cubic TaRuCoGa (F4̄3m, cubic) | PBEsol+DMFT | electronic specific heat coefficient 17.544 mJ/(mol K²)
tetragonal PON (I4₁/a, tetragonal) | a learned potential, quasi-harmonic to first order, at constant pressure, without any electrons' part, on a structure that the potential relaxed and DFT didn't | heat capacity at constant pressure at 300 K by a learned potential 41.1 J/(mol K)
triclinic Ta₁₀Nb₃ (P1̄, triclinic) | r2SCAN meta-GGA | energy above the convex hull 5 meV per atom | cohesive energy 7.61 eV atom⁻¹ | electronic DOS g(E_F) 1.25 per eV per atom | bare Sommerfeld coefficient 38.4 mJ/(mol K²) | calculated density 14.79 g/cm³ | heat of formation with spin-orbit effects included -0.005 eV atom⁻¹
hexagonal LuTaN₂ (P6₃/mmc, hexagonal) | r2SCAN, harmonic, at constant volume | harmonic heat capacity at 298 K by r2SCAN 75.6 J/(mol K)